DFT results

According to r²SCAN + SOC, NiFeTe₂ [P4̄m2] has a μ_orb of Fe (spins ∥ c) of 0.086 μ_B. At the hybrid DFT (HSE06) level, rock-salt ThC [Fm-3m] shows a calculated bandgap energy of 0.00 eV. When ThC (Fm-3m) is measured, the band gap is 0 eV (a metal, no gap). According to DFT (r2SCAN), PaO2Br [Cmcm] has an ion-clamped dielectric constant of 4.33, a lowest optical phonon frequency at Γ of 37 1/cm, a maximum zone-center phonon frequency with LO-TO splitting of 774 1/cm and a mean polar phonon frequency of 166 1/cm. At the r²SCAN+rVV10 level, trigonal BaMg₂As₂(0001) with a hexagonal BeO(101̄0) overlayer shows a W_sep of 0.850 J m⁻², a shortest interatomic distance across the interface of 2.06 Å and an interfacial dipole of -0.0169 eV. According to DFT (r2SCAN), TaNb₂Ru₃ [Pmma] has a Fermi-level density of states of 0.34 per eV per atom. According to DFT (r2SCAN), Li on top of Si(001) has an interfacial energy per unit area (γ_int) of -0.25 J m⁻². According to r²SCAN+rVV10, Ni₅GeS₂ [I4/mmm] has an elastic stiffness constant C11 of 192 GPa, an elastic stiffness constant C12 of 51.5 GPa, an elastic stiffness constant C13 of 31.2 GPa, an elastic stiffness constant C33 of 69.7 GPa, an elastic stiffness constant C44 of 26.9 GPa and an elastic stiffness constant C66 of 88.2 GPa. At the HSE06+D3 level, AgAlPo2 [I-42d] shows a calculated minimum direct energy gap of 0.72 eV and a D_calc of 7.14 g/cc. According to r²SCAN+rVV10, Na3GeTe3 [P21/c] has a shortest Ge–Ge bond length of 2.46 Å, a Ge–Te nearest-neighbor distance of 2.58 Å and a Na–Te nearest-neighbor distance of 3.07 Å. At the r²SCAN+rVV10 level, InSn₂Te₃ [Immm] (remark: metallic, and in good metals electrons carry most of the heat) shows a ratio of bulk modulus to shear modulus of 2.14, a longitudinal acoustic velocity of 3.38 km/s, a transverse acoustic velocity of 1.81 km/s, an average elastic wave velocity v_m of 2.03 km/s, a Θ_D of 192 K and a κ_L,min of 0.40 W m⁻¹ K⁻¹. At the r²SCAN+rVV10 level, rhombohedral SmSI(0001) with a 4H-CdBr₂(0001) [4H polytype] overlayer shows a W_sep of 0.160 J m⁻², a shortest interatomic distance across the interface of 3.74 Å and an interfacial dipole of 0.00819 eV. At the DFT (r2SCAN) level, the TiSiO₄ (101̄0) surface [P6₃mc] (4.8 Å thick film) shows a surface energy σ of 1.34 J m⁻². According to DFT (r2SCAN), Ta5Nb2Co6 [R-3m] has a D_calc of 12.9 g/cc. According to PET-OMAD-S (machine-learned potential), Mo₃Rh [Pm3̄n] has a lowest optical phonon frequency at Γ (imaginary shown as negative) of 103.9 1/cm. According to hybrid DFT (HSE06), KTl₃In₂I₆ [C2/m] has a calculated bandgap energy of 2.43 eV. At the hybrid DFT (HSE06) level, Ba₅Hf₂N₆ [P1̄] shows a calculated minimum direct energy gap of 2.45 eV, a calculated energy gap including spin-orbit interaction of 2.39 eV and a calculated E_g^dir (with SOC) of 2.44 eV.